DFT results

crystal & symmetry & system & method & remark & result \\
\hline
La4SiBiN & Cmcm & - & r2SCAN+rVV10 & - & mean atomic volume 28.9 Å3/atom \\
GaAs & - & W migration by the interstitial mechanism, zinc-blende, charge 0 & RPA+ on r2SCAN's orbitals & At the highest saddle the closed shell isn't the lowest electronic state; If the spin changes on the way, to 2 unpaired electrons, the barrier in r2SCAN in the smaller cell could be as low as 1.54 eV; r2SCAN's gap at that k-point is only 0.18 eV in one structure, and the RPA is unsure at small gaps & E$_{mig}$ for diffusion in three dimensions 1.97 eV \\
Cu$_2$NiTi$_3$S$_8$ & #166 & - & r²SCAN & - & ΔH$_f$ -1.14 eV/atom \\
AlGaSb$_2$O$_8$ & #3 & - & r²SCAN & - & mean atomic volume 10.3 Å3/atom \\